DFT results

Ga₅AlSb₆ (space group P3m1, No. 156); SevenNet-l3i5 (machine-learned potential); unit cell volume 358.5 Å³; number of atoms in the cell 12